According to r2SCAN with HSE06 band edges, Zn on S's site in MgZn2S3 [Imm2] (site 4d at 0 0.17 0.26) (remark: further charges may be stable) has an E_ZPL (electron capture, initial charge +2) of 1.88 eV, a relaxation energy for electron capture in charge state +2 of 0.73 eV, a mean phonon energy E_ph for capture of an electron by the +2 charge state of 21 meV, a lower limit of the Huang-Rhys parameter for electron capture at q = +2 of 34.9, a classical electron capture barrier for charge state +2 of 0.45 eV and a luminescence band maximum for radiative capture of an electron by the defect with charge +2 of 1.15 eV.

At the r2SCAN level, tetragonal Mn1 P1 Pd4 Pt1 [P4/mmm] shows a m(Mn) of 4.23 μ_B, a m(Pd) of 0.06 μ_B and a m(Pt) of 0.15 μ_B.

According to r2SCAN, MgAu3 [Pmmn] has a formation energy per atom of -0.41 eV/atom.

At the r2SCAN level, Fe5CoGa2 [Pbam] shows a modulus of rigidity of 70.5 GPa, a modulus of elasticity in tension of 185 GPa, a Poisson's ratio σ of 0.31, a density of 8.21 g cm⁻³, a B of 163 GPa and a universal anisotropy factor A_U of 2.4.